DFT results

With r2SCAN meta-GGA, we obtain for SrNiMnO₄ (P2₁/m, no. 11) a total spin moment of 1.00 μB per formula unit.
Calculations on NaAsS2 (R-3) with r²SCAN+rVV10 yield a magnetic moment per formula unit of 0.00 μB.
With r2SCAN meta-GGA, we obtain for Hf₂FeZn (P4/mmm, no. 123) a magnetic moment of 0.3 μB/formula unit.
Calculations on La₃MnAlS₇ (P6₃, no. 173) with r2SCAN meta-GGA yield a total magnetic moment of 0.00 μB per formula unit.
With r2SCAN meta-GGA, we obtain for BaSrLaFeO₆ (F4̄3m, no. 216) (remark: not the ground state) a net moment of 3.0 μB/formula unit.
With r2SCAN meta-GGA, we obtain for NbSiAs (P4/nmm, no. 129) a magnetic moment per formula unit of 0.00 μB.
Calculations on K₂ZnO₂ (Ibam, no. 72) with r2SCAN meta-GGA yield a total magnetic moment of 0.00 μB per formula unit.
With r²SCAN+rVV10, we obtain for KYNb₂Cl₁₂ (P4/mcc, no. 124) a total magnetic moment of 0.00 μB/formula unit.
With r²SCAN+rVV10, we obtain for Ag2CdSiTe2Se2 (Fmm2) a total magnetic moment per formula unit of 0.00 μB.
With PBE+D3, we obtain for monoclinic WO₂ a magnetic moment per formula unit of 0.00 μB.
Calculations on MnGe₇V₈O₃₂ (Fmm2, no. 42) with r²SCAN+U yield a net moment of 0.00 μB/formula unit.
With HISS, we obtain for Ti₂MnPt₂CoAl₂ (P4̄m2, no. 115) (remark: other calculations of this phase find no net moment) a total magnetization of 2.0 μB per formula unit.
With r2SCAN meta-GGA, we obtain for CeNbN₃ (P2₁/m, no. 11) a net magnetic moment of 0.00 μB per formula unit.
Calculations on NaCu₃O₄ (Pm3̄n, no. 223) with r²SCAN+U yield a net magnetic moment of 0.49 μB per formula unit.
With r2SCAN meta-GGA, we obtain for kotulskite (PdTe) (P6₃/mmc, no. 194) a magnetic moment of 0.00 μB/formula unit.
With DFT (PBEsol), we obtain for Ni2ZnO4 (I41/a) a net moment of 2.00 μB/formula unit.